* RbCdBr2F in P21/m, #11: r2SCAN+rVV10 distance to the convex hull 41 meV/atom, cohesive energy Ec 3.05 eV per atom, mass density 4.61 g/cc